Calculated properties

Within PET-OMat-S (machine-learned potential), Fe<sub>5</sub>Co<sub>4</sub>Pd (P4/mmm, #123) is found to have a unit cell volume (Z = 1) of 119.7 Å³.
Within HSE, TiTaRuNi3 (R3m) is found to have a unit cell volume (hexagonal axes) of 236.7 Å³ and a number of atoms in the cell of 18.